Calculated properties

Calculations on CsNaGe2Br6 (C2/c) with r²SCAN+rVV10 yield a shortest Ge–Br bond length of 2.45 Å, a shortest Na–Br bond length of 2.86 Å and a shortest Cs–Br bond length of 3.57 Å.
With PBEsol, we obtain for Zn3STe2 (C222) a bulk modulus B of 64 GPa.